1. ordered PbZr0.2Ti0.8O3 (Cmm2), Zr vacancy (VZr), defect formation energy minimized over growth conditions: r2SCAN with HSE06 band edges (remark: further charges may be stable) formation energy (charge +4, Fermi level at VBM) 4.49 eV, formation energy (charge +3, Fermi level at VBM) 4.01 eV, formation energy (charge +2, Fermi level at VBM) 4.33 eV, formation energy (charge +1, Fermi level at VBM) 4.68 eV, formation energy (charge 0, Fermi level at VBM) 4.84 eV, formation energy (charge -1, Fermi level at VBM) 5.78 eV
2. CeBr2F (R3m): r2SCAN+rVV10 average volume of cerium atoms by Bader partitioning 18.6 Å^3, average volume of bromine atoms by Bader partitioning 36.9 Å^3, average volume of fluorine atoms by Bader partitioning 11.8 Å^3
3. β-YPS, (001) biaxial strain, ε = -2%: r²SCAN ΔE vs. the undeformed cell 7.165 meV/atom, average in-plane stress (σxx + σyy)/2 (tensile > 0) -4.452 GPa
4. CaPt5B2 (Immm): r²SCAN real part of the relative permittivity at 633 nm -1.8, imaginary relative permittivity (2nk) at 633 nm 29
5. CuAgZnSiSTe3 (P1), (001) biaxial strain, ε = +0.8%: PBEsol0 theoretical energy band gap 1.7 eV
6. La4RhIrTe2 (P2/m): r2SCAN+rVV10 elastic modulus c46 10.0 GPa
7. Cs3NaCe3Te8 (R-3m): r2SCAN+rVV10 main component Vzz of the EFG tensor at Cs -7.99 ×10²¹ V/m², electric field gradient asymmetry η at the cesium nucleus 0.80, magnitude of the Cs quadrupole coupling constant 0.662 MHz, max. NQR freq. (Cs) 0.132 MHz, main component Vzz of the EFG tensor at Na 0.173 ×10²¹ V/m², electric field gradient asymmetry η at the sodium nucleus 0.00
8. glassy W-B-Ta (27 at.% B and 15 at.% Ta, balance W): r²SCAN (remark: a learned potential made the glass) specific mass 16.4 g/cm³
9. ordered Mg0.125Cd0.875O (P3m1), electrons in the conduction band: r2SCAN + SOC (remark: The undoped crystal's own electrons and holes change the coefficient by 10 μV/K or more up to 10¹⁸ per cm³ at 600 K and up to 10¹⁹ at 900 K, and the second set's often at heavier doping and lower temperature too. Those values hang on the gap, and on giving electrons and holes the same relaxation time. r2SCAN usually makes a gap too narrow. HSE06 gives these bands a gap of 1.45 eV) Seebeck coefficient (1e+18 cm⁻³ doping, 300 K) -238 μV K⁻¹, Seebeck coefficient (1e+19 cm⁻³ doping, 300 K) -88 μV K⁻¹, Seebeck coefficient (1e+20 cm⁻³ doping, 300 K) -28 μV K⁻¹
10. ordered CuIn0.5Al0.5SeS (P1): HSE06 + SOC intrinsic charge-carrier density (ni, 900 K) 9.8e+14 per cm³
11. Ag3In2GaSe6 (C2): r2SCAN + SOC SOC-induced valence-band spin splitting 13 meV, valence-band spin-splitting strength αv 0.31 eV Å, conduction-electron spin splitting 0.00 meV, spin-splitting strength α in the conduction band 0.11 eV Å
12. Ag4ZnCdSi2S4Se4 (P1): MACE-MPA-0 (machine-learned potential) formation energy from the elements -0.4 eV/atom
13. NaGaH4 (Cmcm): r²SCAN Ga–H nearest-neighbor distance 1.58 Å, Na–H nearest-neighbor distance 2.27 Å
14. Nb2Cu (P4/nmm): r²SCAN Fermi-level density of states 0.70 per eV per atom
15. hexagonal Ta2GaC(0001) on cubic MgO(100): r2SCAN+rVV10 (remark: this method failed a lab check: work of separation) work of separation W_sep 0.893 J/m^2
16. Nb3Al2C (P4132): r²SCAN shear elastic modulus 124 GPa, Young modulus 307 GPa
17. ZnCoFe4O8 (F-43m): r2SCAN+U and HSE06 maximum longitudinal piezoelectric coefficient e33* 0.02 C/m², maximum longitudinal piezoelectric strain coefficient 0.1 pC/N, largest piezoelectric shear constant d 0.2 pC/N, hydrostatic charge coefficient dh (absolute value) 0.0 pC/N, maximum longitudinal piezoelectric voltage coefficient 0.8 mV m/N, maximum k_t² 0.0 %
18. CePd3As2 (C2/m): r²SCAN 5d orbital population per Ce atom (occupied states) 2.1, mean energy of the filled cerium 5d states measured from the Fermi level -2.98 eV, 4f orbital population per Ce atom (occupied states) 1.2, mean energy of the filled cerium 4f states measured from the Fermi level -0.51 eV, 4d orbital population per Pd atom (occupied states) 9.2, mean energy of the filled palladium 4d states measured from the Fermi level -3.37 eV
19. TlBe2VF8 (R-3): r2SCAN+U E_above_hull 17 meV/atom, volumetric mass density 4.35 g/cm³, spin-orbit-corrected formation energy per atom -3.138 eV/atom
20. Be2(BO3)(OH) (Pbca): r²SCAN theoretical energy band gap 6.5 eV
21. Mn2IrRu2PtAl2 (P-4m2): HSE theoretical energy band gap 0.0 eV
22. Ag2ZrTeO6 (R-3): r²SCAN 4d orbital population per Ag atom (occupied states) 9.9, barycentre of the filled part of the Ag 4d band referenced to the valence band edge Ev -1.21 eV, 4d orbital population per Zr atom (occupied states) 1.8, barycentre of the filled part of the Zr 4d band referenced to the valence band edge Ev -4.29 eV, 5s orbital population per Te atom (occupied states) 0.6, barycentre of the filled part of the Te 5s band referenced to the valence band edge Ev -10.22 eV
23. GdTcRhSi2 (I-4m2): r²SCAN imaginary part of the interband dielectric function at 0.5 eV 36, imaginary part of the interband dielectric function at 0.75 eV 24, imaginary part of the interband dielectric function at 1 eV 21, imaginary part of the interband dielectric function at 1.25 eV 13, imaginary part of the interband dielectric function at 1.5 eV 15, imaginary part of the interband dielectric function at 2 eV 21
24. ordered In0.5Ga0.5Sb (P4/mmm), under uniaxial strain of +3% in the [110] direction: PET-OMat-S (machine-learned potential) ΔE vs. the undeformed cell 6.786 meV/atom, longitudinal stress in uniaxial tension (+) or compression (−) 2.557 GPa
25. Ag2ZnIn2S5 (Cm), hole-type charge carriers: r2SCAN + SOC (remark: The undoped crystal's own electrons and holes change the coefficient by 10 μV/K or more up to 10¹⁸ per cm³ at 600 K and up to 10¹⁹ at 900 K, and the second set's often at heavier doping and lower temperature too. Those values, of which some even have their sign reversed, hang on the gap, and on giving electrons and holes the same relaxation time. r2SCAN usually makes a gap too narrow. HSE06 gives these bands a gap of 1.25 eV) Seebeck coefficient (1e+18 cm⁻³ doping, 900 K) -104 μV K⁻¹, Seebeck coefficient (1e+19 cm⁻³ doping, 900 K) 390 μV K⁻¹, Seebeck coefficient (1e+20 cm⁻³ doping, 900 K) 248 μV K⁻¹, Seebeck coefficient (1e+21 cm⁻³ doping, 900 K) 79 μV K⁻¹
26. Ba4SiAs4 (P4_2/nmc): r2SCAN+rVV10 theoretical energy band gap 0.5 eV
27. ordered BeSn0.5Si0.5As2 (I-4), Sb substitutional on Sn (SbSn), defect formation energy minimized over growth conditions: r2SCAN with HSE06 band edges defect formation energy with EF halfway between the VBM and CBM 0.72 eV
28. ordered Cd0.25Zn0.75SnN2(102) (P-4): r2SCAN+rVV10 surface energy γ 1.9 J/m^2
29. ordered In0.25Ga0.25Al0.5P (Cm), (001) biaxial strain, ε = -4.5%: MACE-MPA-0+D3(BJ) (machine-learned potential) average volume per atom 21 Å³ per atom
30. HfZrO4 (Pc), Ga on Hf's site next to Y on Zr's site, an ordered alloy: HSE (0/-2) transition level above the valence band 1.38 eV, (0/-2) transition level below the conduction band 4.20 eV
31. CsClF6 (R-3m), +2% axial strain along [11-20] at fixed cross-section: r²SCAN minimum optical phonon frequency ω_min at the Γ point (imaginary modes negative) 39.55 cm^-1, one-third of the trace of the high-frequency dielectric tensor 2.289, polarization-averaged long-wavelength refractive index 1.513
32. Se-Si glass (22 at.% Si, balance Se): r2SCAN+rVV10 (remark: a learned potential made the glass) specific mass 3.59 g/cm³